Zr2SrBaO6 (P4/mmm); SevenNet-0 (machine-learned potential); unit cell volume (10 atoms): 150.9 Å³